| crystal | symmetry | theory | result |
|---|---|---|---|
| Hf<sub>4</sub>CoNi intermetallic | I422 | r2SCAN | E<sub>hull</sub> 47 meV per atom; cohesive energy of the solid 6.06 eV atom⁻¹; density of states at the Fermi energy 0.64 per eV per atom; γ<sub>band</sub> 9.00 mJ/(mol K²); mass per unit volume 12.87 g/cm3; formation energy with SOC -0.265 eV atom⁻¹ |
| Fe<sub>2</sub>GeP | P2<sub>1</sub>/c | r2SCAN | E<sub>hull</sub> 83 meV per atom; cohesive energy of the solid 4.32 eV atom⁻¹; density of states at the Fermi energy 0.51 per eV per atom; γ<sub>band</sub> 4.80 mJ/(mol K²); mass per unit volume 7.17 g/cm3 |
| BaSc4O6 | Cmcm | r2SCAN | E<sub>hull</sub> 139 meV per atom; cohesive energy of the solid 6.57 eV atom⁻¹; density of states at the Fermi energy 0.40 per eV per atom; γ<sub>band</sub> 10.4 mJ/(mol K²); mass per unit volume 4.95 g/cm3 |
| Ca<sub>6</sub>IrAg<sub>5</sub> intermetallic | Cmmm | r2SCAN | E<sub>hull</sub> 47 meV per atom; cohesive energy of the solid 3.12 eV atom⁻¹; density of states at the Fermi energy 0.60 per eV per atom; γ<sub>band</sub> 17.0 mJ/(mol K²); mass per unit volume 5.63 g/cm3; formation energy with SOC -0.278 eV atom⁻¹ |